First-principles data

r2SCAN+rVV10 with HSE06 band edges run on BaLaAuSeS₂ (space group Cmcm, no. 63), N replacing S (remark: further charges may be stable) finished: transition level above valence band (+1/-1) = 0.70 eV, transition level below conduction band (+1/-1) = 1.73 eV